Task: estimate the r2SCAN result for Sr4PbS5 [I4/m].
Answer: volume 27.5 Å³/atom

Q: What does HSE06 give for Cu1 Ir3 Sr2 [R-3m]?
A: The theoretical band gap is 0.00 eV.

Q: What does r2SCAN give for Al3 Rh1 Zr2 [P63/mmc]?
A: The mean Bader charge (Zr) is 1.18 e, the mean Bader charge (Rh) is -3.43 e and the mean Bader charge (Al) is 0.35 e.

Q: What does PBEsol give for Ag1 Se2 Y1 [P-421m]?
A: The elastic Debye temperature is 247.2 K.